DFT results

HSEsol gives trirutile ZnTa2O6 a theoretical smallest direct gap of 4.52 eV. Measurements on ZnTa2O6 (Pbcn) find a band gap of 4.36 eV.

DFT (r2SCAN) gives a (11-20)-oriented surface of Ba2Pt6SiAs [R-3m] (6.7 Å film) an average nearest-neighbour interatomic distance of 2.560 Å, a slab thickness between the outermost nuclei of 5.587 Å and a shortest interatomic distance d_min of 2.374 Å.

r²SCAN+rVV10 gives LaY2Sb3 [Immm] (remark: metallic, and in good metals electrons carry most of the heat) a bulk modulus divided by modulus of rigidity of 1.67, a P-wave velocity VP of 4.31 km/s, a transverse acoustic velocity of 2.49 km/s, an average sound velocity of 2.77 km/s, a Debye characteristic temperature of 261 K and a minimum phonon thermal conductivity of 0.52 W m⁻¹ K⁻¹.

hybrid DFT (HSE06) gives FeI3Cl4 [Imm2] a magnitude of the largest Fe magnetic moment within atomic spheres of 3.90 μ_B and a magnitude of the largest Cl magnetic moment within atomic spheres of 0.16 μ_B.

r²SCAN+SOC gives BaPdSn2 [R-3m] a DOS within ~0.2 eV of EF of 0.356 states/eV per atom and a mean Fermi speed of 6.457 10⁵ m/s.

r²SCAN with HSE06 band edges predicts that a Bi vacancy in ullmannite-type BiIrSe has a ZPL of the conduction-band-to-defect transition (initial charge state +1) of 0.59 eV, an E_rel (e⁻ capture at q = +1) of 0.06 eV, a vertical emission energy for radiative electron capture by the +1 state of 0.53 eV and a PL band width W(300 K) for electron capture by the +1 state of 0.13 eV.

r²SCAN+U gives 3R-AgCrO2 a shear modulus of 49.7 GPa, an elastic modulus (E) of 135 GPa, a Poisson's ratio σ of 0.36, a mass density of 6.63 g/cc, a K of 158 GPa and an elastic anisotropy index Aᵁ of 5.9. Experiment gives it a density of 6.63 g/cm³ (delafossite type).

DFT (r2SCAN) predicts that Y2Rh3Ga9 [Cmcm] has a shear modulus of 72 GPa and an elastic modulus (E) of 181 GPa.

DFT (r2SCAN) gives a (001)-oriented surface of ordered GeTe0.2S1.8 [P-4] a surface energy σ of 0.54 J m⁻².

BEEF-vdW gives SrBi2O6 [P-31m] a theoretical smallest direct gap of 1.40 eV.

r²SCAN+rVV10 with HSE06 band edges gives an Y vacancy in Y2ZnSe4 [Fd-3m] (in the growth that favours it most) (remark: further charges may be stable) a formation energy at the VBM for charge state +3 of 2.00 eV, a formation energy at the VBM for charge state +2 of 2.21 eV, a formation energy at the VBM for charge state +1 of 2.40 eV, a formation energy at the VBM for charge state -1 of 4.36 eV, a formation energy at the VBM for charge state -2 of 5.00 eV and a formation energy at the VBM for charge state -3 of 5.59 eV.

DFT-PBEsol gives Al4PAs2Sb [R3m] (+2% uniaxial strain along [0001]) a lowest ω_opt(Γ) (< 0 if imaginary) of 48.22 cm-1, a direction-averaged lattice contribution to the thermal conductivity at 300 K of 24.88 W m⁻¹ K⁻¹, a phonon thermal conductivity perpendicular to the c-axis at 300 K of 29.72 W m⁻¹ K⁻¹ and a directionally averaged lattice thermal conductivity at 300 K without isotope scattering of 25.06 W m⁻¹ K⁻¹.

HSE06+D3 predicts that C18H16N2O4 [P-1] (-2% biaxial strain in the (100) plane) (remark: doubtful) has a me* of 3.18 mₑ.

hybrid DFT (HSE06) gives Cs2AlOHF5 [P2_1/c] a theoretical band gap Eg of 6.32 eV.

r²SCAN+rVV10 predicts that NaAgSbBr6 [P312] has a formation energy per atom of -0.75 eV atom⁻¹.

r²SCAN+U gives 2H delafossite CuCrO2 a theoretical band gap Eg of 2.14 eV. In the lab, CuCrO2 (R-3m) shows a band gap of 3.2 eV.

DD-RSH-CAM predicts that S on the O site in tetragonal BaTiO3 [P4mm] (site 1b at 0.5 0.5 0.04) (remark: By its imaginary polar vibration the perfect crystal would distort at 0 K, and these numbers are for the undistorted form) has a (+2/0) defect level above the top of the valence band of 1.91 eV and a (+2/0) defect level below the bottom of the conduction band of 2.43 eV.

optB88-vdW gives MgCdCuInSe4 [Cm] a cell volume per atom of 27.2 A^3/atom.

r²SCAN+U+rVV10 predicts that Tl2CrCl5 [P4/mmm] has a Tl-site Vzz of 4.80 ×10²¹ V/m², an asymmetry parameter of the electric field gradient at Tl of 0.89, a Cr-site Vzz of 5.80 ×10²¹ V/m², an asymmetry parameter of the electric field gradient at Cr of 0.00, a Cr NQCC (absolute value) of 21.0 MHz and a highest Cr NQR frequency of 10.5 MHz.

r²SCAN+rVV10 predicts that Li2Tl2Se3S [C2] has a distance to the convex hull of 26 meV/atom, an atomisation energy per atom of 3.12 eV atom⁻¹, a mass density of 5.55 g/cc and an E_form (SOC) of -0.722 eV atom⁻¹.

hybrid DFT (HSE06) gives GaSe [C2/m] a theoretical monolayer bandgap Eg of 2.46 eV.

DFT (r2SCAN) predicts that Ti10GeSb6 [P-31m] has a shear modulus of 65.5 GPa, an elastic modulus (E) of 167 GPa, a Poisson's ratio σ of 0.27, a mass density of 6.83 g/cc, a K of 123 GPa and an elastic anisotropy index Aᵁ of 0.47.

r²SCAN+rVV10 with HSE06 band edges predicts that Te on the Br site in CsNb4Br11 [Pmma] (site 4j at 0.09 0.5 0.22) has a number of unpaired electrons per defect of charge +1 of 0.00 and a number of unpaired electrons per defect of charge 0 of 1.

PET-OMat-S (machine-learned potential) predicts that Ir2Co3Ag [P3m1] has an elastic tensor component C44 of 55.23 GPa, a Poisson's ratio (Voigt–Reuss–Hill average) of 0.295, a longitudinal sound velocity vl (polycrystalline) of 4.619 km/s, a vt (polycrystal) of 2.489 km/s and a Debye characteristic temperature from elastic data of 348.1 K.

DFT-PBEsol gives RbGaHf2O6 [P4/mmm] (+4.5% biaxial strain in the (110) plane) (remark: doubtful: two programs disagree under PBEsol) an elastic strain energy of 51.94 meV/atom.

r²SCAN+rVV10 gives TlSb [C2/m] an ε1 at 633 nm of 14 and a dielectric loss factor ε″ at 633 nm wavelength of 30.

r²SCAN+rVV10 gives SnO monolayer on an As (0001) electrode a rigid work of separation of 0.223 J m⁻², an interlayer distance of 3.538 Å, a contact work function of 4.452 eV and a vacuum level with the sheet relative to that without it of -0.258 eV.

r²SCAN+rVV10 with HSE06 band edges gives InN (11-20) on top of KZnF3 (110) a barrier height for holes going from the film to the substrate of 2.38 eV and a barrier height for electrons going from the substrate to the film of -3.31 eV.

DFT (r2SCAN) gives Ta5VRu4 [P4/mmm] a magnetization of 0.056 T and a degree of spin polarisation at the Fermi energy of -13 %.

DFT (r2SCAN) predicts that Sr2Au3AlSn4 [P-4m2] has a ħω_p (intraband, unscreened) of 4.43 eV, a lowest principal unscreened plasma frequency of 2.12 eV, a lowest-energy plasmon of 12.26 eV, an opaque-surface solar absorptance α_sol of 43 %, a VLT (10 nm film) of 22 % and a width of the hyperbolic region of 0.00 eV.

DFT (r2SCAN) gives Y6NiSe5 [C2/m] a reflection dip wavelength λ_dip of 390 nm and a reflectance at the dip of 23 %.

DFT (r2SCAN) gives Ti2MoP2 [P4/mbm] a K0 of 180 GPa.